Within r2SCAN, double perovskite Sr2GdTaO6 is found to have an abs(CQ) for Gd of 110 MHz, a frequency of the uppermost Gd NQR line of 55.7 MHz, a main component Vzz of the EFG tensor at Ta of 3.89 ×10²¹ V/m², an EFG asymmetry parameter η at the Ta site of 0.72, an abs(CQ) for Ta of 299 MHz and a frequency of the uppermost Ta NQR line of 60.4 MHz.